DFT results

CsAg₂HgF₈ in P-1; HSE06 hybrid DFT; maximum absolute local magnetic moment on Ag (atomic-sphere integration) 0.31 μB
CoFe₂Se₄ in C2/m; r2SCAN meta-GGA; formation enthalpy -0.30 eV atom⁻¹
Zn₄BeS₅ in I-4m2, sulfur vacancy, Wyckoff position 2c at (0, 0.5, 0.25), growth conditions giving the defect its lowest formation energy; r²SCAN with HSE06 band edges; formation energy ΔE_f with the Fermi level at the center of the bandgap 1.93 eV
ordered CsSe₀.₅S₀.₅ in P31m, (11-20) surface; r2SCAN meta-GGA; specific surface energy 0.19 J m⁻²
NiPd4Pt2 in Cmmm; r2SCAN meta-GGA; partial DOS of Ni 3d states at E_F per eV and Ni atom 1.01; partial DOS of Pd 4d states at E_F per eV and Pd atom 0.85; partial DOS of Pt 5d states at E_F per eV and Pt atom 1.33
CaRuF₆ in P312; r²SCAN shifted to the HSE06 gap; long-wavelength index of refraction 1.58; ion-clamped dielectric constant 2.49; RI at 589 nm 1.60; optical birefringence (λ → ∞) 0.031; refractive-index anisotropy at 589 nm 0.035; E_onset (direct absorption, α = 1/μm) 2.59 eV
Ag₂Pd₃Se₆ in C2/m; r2SCAN meta-GGA; resistivity–mean free path product along the worst axis 26.6 ×10⁻¹⁶ Ω m²
YScInAl in P4mm, gallium-on-indium substitution, 1/8 substitution; optPBE-vdW (remark: doubtful: it includes the strain energy of another functional's geometry); ΔE_sub -0.23 eV
CuInCr₄S₈ in F-43m, at 300 kelvin; r2SCAN meta-GGA; Λ_median of heat-carrying phonons 170 nm; median speed of heat-carrying phonons 2.9 km/s; median lifetime of heat-carrying phonons 47 ps
Pd₂AuBi in Fm-3m, (100) surface, terminated by half a plane of Pd, with AuBi beneath; r2SCAN meta-GGA; specific surface energy 1.09 J m⁻²
Mg2Co3Ga in R-3m, -2% biaxial strain in the (0001) plane; r2SCAN meta-GGA; electronic density of states near the Fermi level (within about 0.2 eV) 0.326 states/eV per atom; spin polarisation of the electronic states near the Fermi level -25.50 %; largest single-site spin moment (m_max) 1.591 μB; strain energy E_s 10.57 meV atom⁻¹; mean in-plane normal stress in the tension-positive convention -6.292 GPa
Sr₃AlBi₃ in Cmce; r²SCAN+rVV10; 44 component of the elastic stiffness tensor in Voigt notation 16.9 GPa; 55 component of the elastic stiffness tensor in Voigt notation 14.9 GPa; 66 component of the elastic stiffness tensor in Voigt notation 17.2 GPa
Zr₂As₂TeS in Imm2; r2SCAN meta-GGA; formation enthalpy -1.13 eV atom⁻¹
YScO₃ in R-3, holes; HSE06 + SOC; largest ratio of power factor to scattering time at room temperature 41 ×10¹⁰ W/(m K² s); largest ratio of power factor to scattering time at 600 K 45 ×10¹⁰ W/(m K² s); largest ratio of power factor to scattering time at 900 K 45 ×10¹⁰ W/(m K² s)
trigonal CaO₂H₂(0001)/trigonal CaZn₂As₂(0001); r²SCAN+rVV10; interface separation energy 0.447 J m⁻²; shortest film–substrate distance 2.11 Å; interface dipole barrier -2.22 eV
KTb₂CuS₄ in Cmcm, at 300 kelvin; r2SCAN meta-GGA; κ_ph 3.1 W/(m K); lattice thermal conductivity without isotope scattering 3.1 W/(m K); κ_lat (grain size 100 nm) 2.1 W/(m K); lattice thermal diffusivity 1.8 mm²/s; C_V per unit volume 1.69 MJ/(m³ K); heat-capacity-weighted anharmonic linewidth-to-frequency ratio in percent 2.1